| Compound | Space group | Theory | Remark | Total magnetic moment per formula unit [μB] |
|---|---|---|---|---|
| cubic zirconium niobium carbide ZrNb₃C₄ | Pm3̄m | DFT (r2SCAN) | - | 0.00 |
| Sc6Mn16Pd7 | Fm-3m | DFT (PBE) | another spin order may be lower | 52.11 |
| monoclinic intermetallic Nb₂W₅Mo₅ | C2/m | DFT (r2SCAN) | - | 0.00 |
| triclinic Al₂Ge₄O₁₁ | P1̄ | r2SCAN+rVV10 | - | 0.00 |
| chalcopyrite MgSiAs₂ | - | HSE06+D3 | - | 0.00 |
| monoclinic strontium calcium cadmium oxide SrCa₃Cd₂O₆ | C2/m | DFT (r2SCAN) | - | 0.00 |
| monoclinic CsAsSe₂ | Cm | hybrid DFT (HSE06) | - | 0.00 |
| monoclinic manganese iron boride Mn₃FeB₄ | Pm | DFT (PBEsol) | - | 6.84 |
| Fe7C3 | Pnma | rVV10 | - | 11.69 |
| orthorhombic GeIr₂O₅ | Pmc2₁ | DFT (r2SCAN) | - | 0.00 |
| tetragonal radium cobalt scandium oxide Ra₃CoScO₆ | I4mm | DFT (r2SCAN) | - | 0.00 |
| tetragonal intermetallic NbAu₆Ni | P4/mmm | vdW-DF2 | doubtful: a missing or small moment may come from starting with too little spin, or none | 0.00 |